PtRhW₂ [#123] / DFT-r2SCAN / theoretical fundamental gap including spin–orbit effects 0.00 eV
SrMg6In6 [Immm] / DFT-r2SCAN / nearest-neighbour spacing d(In–In) 2.94 Å / shortest Mg–In distance 2.99 Å / shortest Sr–In distance 3.45 Å
Rb2Ca2AsSb [P4mm] / DFT-r2SCAN / m_e* 0.26 m0
amorphous Si66Ca34 oxynitride with 59% N / r2SCAN+rVV10 (remark: a learned potential made the glass) / optical dielectric constant 3.47 / static relative permittivity 10.3
CuPd₂ [#194] / DFT-r2SCAN / reflectance at a wavelength of 450 nm 58 % / reflectance at a wavelength of 550 nm 59 % / reflectance at a wavelength of 633 nm 62 % / reflectance at a wavelength of 650 nm 62 %
Zn₃AuPt₂ [#123] / DFT-r2SCAN / unscreened Drude plasma frequency ħω_p 7.11 eV / minimum unscreened plasma energy over polarizations 6.48 eV / Q_LSP (−ε′/ε″) at 633 nm 1.2 / percentage of solar radiation absorbed by an opaque slab 29 % / VLT (10 nm film) 41 % / energy width ΔE of the hyperbolic window 0.00 eV
omega-tungsten diboride / B3LYP / ΔH_f -0.23 eV/atom
LiCu3HfS4 [P-43m] / r2SCAN shifted to the HSE06 gap / direct absorption edge (α = 10 μm⁻¹) 3.98 eV / direct absorption coefficient at 589 nm 0.00 per μm / ideal solar cell efficiency for a 0.5 μm thick absorber with direct absorption only 2.3 %
Al₃Ni₂Ce [#191] / DFT-r2SCAN / 5d orbital population per Ce atom (occupied states) 2.6 / cerium 5d band centre (filled states only, Fermi level at zero) -2.23 eV / 4f orbital population per Ce atom (occupied states) 1.0 / cerium 4f band centre (filled states only, Fermi level at zero) -0.54 eV / 3d orbital population per Ni atom (occupied states) 8.9 / nickel 3d band centre (filled states only, Fermi level at zero) -1.92 eV
Sn₅TlBr₁₂ [#12] / r2SCAN+rVV10 / DOS at the Fermi level 0.30 per eV per atom
lukkulaisvaaraite (Pd₁₄Ag₂Te₉) / DFT-r2SCAN / shear modulus μ 34.8 GPa / modulus of elasticity 93.8 GPa / negative ratio of transverse to axial strain 0.35 / mass per unit volume 9.71 g cm⁻³ / bulk modulus (K) 104 GPa / universal anisotropy 0.11 [experimental value: density = 9.993 g/cm³ (lukkulaisvaaraite, calculated from X-ray cell)]
AlPSe₂S₂ [#16] / r2SCAN+rVV10 shifted to the HSE06 gap / theoretical onset energy in excess of the band gap E_g 0.47 eV / direct absorption edge (α = 10 μm⁻¹) 3.85 eV / direct absorption coefficient at 589 nm 0.00 per μm / ideal solar cell efficiency for a 0.5 μm thick absorber with direct absorption only 4.0 %
Zr3Al2 [P42/mnm] / DFT-r2SCAN / relative increase in electrical resistivity with temperature at 300 K 0.35 % per K / ρ(77 K) 22 micro-ohm cm / 8 nm wire resistivity at 300 K along the best of three axes 75 micro-ohm cm / 300 K current-weighted mean free path of conduction electrons 1.7 nm / Drude relaxation time at 300 K 5.5 fs / Wiedemann–Franz electronic thermal conductivity at 300 K 6.2 W/mK
Cu₃AsSe₂S₂ [#5] / r2SCAN + SOC (remark: The undoped crystal's own electrons and holes change the coefficient by 10 μV/K or more up to 10²¹ per cm³ at 300 K, up to 10²¹ at 600 K and up to 10²¹ at 900 K, and the second set's often at heavier doping and lower temperature too. Those values hang on the overlap, and on giving electrons and holes the same relaxation time. r2SCAN can close a real gap. HSE06 gives these bands a gap of 0.21 eV) / undoped conductivity σ divided by scattering time τ at 300 K 28 ×10¹⁸ per Ω m s / undoped conductivity σ divided by scattering time τ at 600 K 33 ×10¹⁸ per Ω m s / undoped conductivity σ divided by scattering time τ at 900 K 39 ×10¹⁸ per Ω m s
C₄H₅BrClN₃ [#2], under biaxial strain of +1.5% in the (001) plane / HISS / m_e* 3.11 m0
VSr₃O₅ [#130] / DFT-r2SCAN (remark: the magnetic order is undecided) / magnetization M 0.11 μB per atom
Ta2Se, neutral Ta vacancy (13-fold site) in a sheet, 54-atom cell, Se-rich / DFT-HSE06 (remark: doubtful: it includes the strain energy of another functional's geometry) / E_form -0.54 eV
Sn₃IrRh₂La₃ [#189], 119Sn Mössbauer parameters / DFT-r2SCAN / isomer shift at Sn nuclei (CaSnO₃ or SnO₂ standard) 1.79 mm/s / quadrupole splitting (QS) at the Sn site 0.66 mm/s / EFG V_zz (Sn) -7.59 ×10²¹ V/m² / EFG asymmetry parameter η at the Sn site 0.57
SrNiPdSi2 [I-4m2] / DFT-r2SCAN / shear modulus μ 50.8 GPa / modulus of elasticity 129 GPa / negative ratio of transverse to axial strain 0.27 / mass per unit volume 5.84 g cm⁻³ / bulk modulus (K) 90.9 GPa / universal anisotropy 0.40
C₇H₁₂Ag₃N₃O₆S [#2] / r2SCAN+rVV10 / energy above the ground-state hull 186 meV atom⁻¹ / energy of cohesion 4.40 eV/atom / mass per unit volume 3.13 g cm⁻³
palladium(II) selenide [#84], substitutional Ca on the Pd site (site 2 of 3), 1 out of 16 / DFT-r2SCAN / mean density of states in a window of roughly ±0.4 eV centred on E_F 0.306 states/eV per atom
GaCoNiRu [#216] / HISS / cell volume per atom 12.5 Å^3/atom
In2Se3-tet/SnSb₂Te₄ bilayer / HSE06 with r2SCAN's spin-orbit shift / theoretical bandgap of SnSb₂Te₄ 0.585 eV / theoretical bandgap of In₂Se₃-tet 1.50 eV
yttrium iridate [#227] / time-dependent LDA / main peak position of the TDDFT energy-loss function 35.4 eV
ordered Cd₀.₂Zn₀.₈S₀.₆Te₀.₄ [#160], P = 2 GPa / DFT-r2SCAN / minimum optical phonon frequency ω_min at the Γ point (imaginary modes negative) 26.54 cm^-1
ordered YTe₀.₅Se₀.₅ [#194] / r2SCAN+rVV10 / compression modulus 78 GPa
palladium(111), 17.9 Å slab / DFT-PBEsol / E_surf 1.68 J m-2 [experimental value: Pd (fcc, Fm-3m): mean surface energy = 2.1 J/m²]
gallium nitride(112̄0), outermost layer GaN, subsurface GaN, from the bulk band edges / DFT-r2SCAN / surface IP 6.03 eV [experimental value: GaN (P63mc): surface ionisation energy = 7.5 eV (p-type; sum of electron affinity and band gap)]
AlAgSr [#14] / DFT-r2SCAN / mean atoms-in-molecules (AIM) charge on Sr 1.34 e / mean atoms-in-molecules (AIM) charge on Ag -1.52 e / mean atoms-in-molecules (AIM) charge on Al 0.18 e
MgBaSi [#129], holes in the valence band / r2SCAN + SOC (remark: The undoped crystal's own electrons and holes change the coefficient by 10 μV/K or more up to 10²⁰ per cm³ at 300 K, up to 10²⁰ at 600 K and up to 10²¹ at 900 K, and the second set's often at heavier doping and lower temperature too. Those values hang on the overlap, and on giving electrons and holes the same relaxation time. r2SCAN can close a real gap. HSE06 gives these bands no gap) / thermoelectric power (TEP) at 300 K with doping of 1e+18 per cubic centimetre 11 μV K⁻¹ / thermoelectric power (TEP) at 300 K with doping of 1e+19 per cubic centimetre 11 μV K⁻¹ / thermoelectric power (TEP) at 300 K with doping of 1e+20 per cubic centimetre 13 μV K⁻¹ / thermoelectric power (TEP) at 300 K with doping of 1e+21 per cubic centimetre 20 μV K⁻¹
Li₁₅N₈H₉ [#7] / DFT-r2SCAN / energy separation ΔE to the next valence band 0.00 eV
tungsten sulfoselenide [#187] / r2SCAN+rVV10 / C11 230 GPa / C12 50.1 GPa / C13 10.4 GPa / C33 48.5 GPa / C44 16.1 GPa